Calculated properties

According to MACE-MPA-0 (machine-learned potential), tetragonal HfIr2B2 (I4/mmm) has a conventional cell volume (Z = 2) of 122.3 Å³.